Computed values

With HSE06 hybrid DFT, we obtain for SrCuSb (space group P63/mmc) a calculated band gap of 0.4 eV.
Calculations on C13H21Cl2FN2Pd (space group P-1, #2) with HSE06 hybrid DFT yield a calculated band gap of 4.6 eV.
Calculations on IF5 (space group Cmc21, #36) with HSE06+D3(BJ) yield a calculated band gap of 6.6 eV.
With B1WC, we obtain for Ga5In3Se5S3 (space group P3m1, #156) (under biaxial strain of -0.75% in the (0001) plane) a calculated band gap of 1.8 eV.
Calculations on Cu2HgSbSe2S2 (space group Fmm2, #42) (1/1 SL) with HSE06 hybrid DFT yield a calculated band gap of 0.0 eV.
With rVV10, we obtain for GaSF (space group R3m) (at 4 GPa) a calculated band gap of 2.9 eV.
Calculations on Al2ZnV (space group P4/mmm, #123) (NM calculation) with r2SCAN meta-GGA yield a calculated band gap of 0.0 eV.
Calculations on Ag2BaSi (space group P63/mmc, #194) with HSE06 hybrid DFT yield a calculated band gap of 0.0 eV.
With HSE06 hybrid DFT, we obtain for NbZr (space group Fd-3m, #227) a calculated band gap of 0.0 eV.
Calculations on half-Heusler HfIrSb (space group F-43m) with HSE06 hybrid DFT yield a calculated band gap of 1.7 eV.
Calculations on rhombohedral CeBaO3 (space group R-3c, #167) with HSE06 hybrid DFT yield a calculated band gap of 4.1 eV. Experimentally, CeBaO3 (perovskite, Pnma) has a band gap of 3.2 eV.
Calculations on 1T-VLiS2 with r2SCAN meta-GGA yield a calculated band gap of 0.0 eV.
With HSE06 hybrid DFT, we obtain for Ag2LiBr3 (space group Cc, #9) a calculated band gap of 3.2 eV.
With r2SCAN meta-GGA, we obtain for Mo2Si (space group I4/mcm, #140) (sheared by +5.4% between the [100] and [001] axes) a calculated band gap of 0.0 eV.
With r2SCAN meta-GGA, we obtain for K2TlCd2F7 (space group I4/mmm) a calculated band gap of 4.5 eV.
Calculations on C22H30FeO4 (space group P-1, #2) with HSE06 hybrid DFT yield a calculated band gap of 5.1 eV.
Calculations on BiCo4O8 (space group C2/m) with r²SCAN+U yield a calculated band gap of 0.8 eV.
With r²SCAN, corrected for spin-orbit coupling, we obtain for cubic double perovskite WMgBa2O6 a calculated band gap of 3.3 eV.
With HSE06 hybrid DFT, we obtain for AuCsI2Br (space group I4/mmm, #139) a calculated band gap of 0.8 eV.
Calculations on Cd3ZnSeTe3 (space group R3m, #160) with r2SCAN meta-GGA yield a calculated band gap of 0.6 eV.
With HISS, we obtain for Zr2Sc8CdMg (space group I4/mmm, #139) (under biaxial strain of -0.8% in the (110) plane) a calculated band gap of 0.0 eV.
With TM, we obtain for Sc6TeSe (space group Amm2, #38) a calculated band gap of 0.0 eV.
Calculations on Cu3SbSe4 (space group I-42m) with HSE06 with spin-orbit coupling yield a calculated band gap of 0.0 eV. Experiment gives it a band gap of 0.31 eV (298 K).
Calculations on Pt8Co2MnFe (space group P-31m, #162) (in the unit cell of FeMnCo2Ni8) with HISS yield a calculated band gap of 0.0 eV.
With r²SCAN+rVV10, we obtain for Cs2PoO3 (space group P-3, #147) a calculated band gap of 3.6 eV.
With r²SCAN+rVV10, we obtain for BaSrCaBr6 (space group P-31c) a calculated band gap of 5.2 eV.
With HSE06 hybrid DFT, we obtain for CdAg2GeS4 (space group Pmn21, #31) a calculated band gap of 1.8 eV. Experiment gives CdAg2GeS4 (orthorhombic, Pna2_1, Pna21) a band gap of 2.32 eV.
Calculations on Hf6ZnSn2 (space group P-62m) with r2SCAN meta-GGA yield a calculated band gap of 0.0 eV.
With r²SCAN+rVV10, we obtain for BiP2O6F (space group P-1, #2) a calculated band gap of 4.9 eV.
With rev-vdW-DF2, we obtain for C2H6Cd (space group P21/c, #14) a calculated band gap of 3.7 eV.
With HSE06 hybrid DFT, we obtain for C17H20O (space group Cc) a calculated band gap of 4.5 eV.
Calculations on BiInZr4N2 (space group P-6m2, #187) with r2SCAN meta-GGA yield a calculated band gap of 0.0 eV.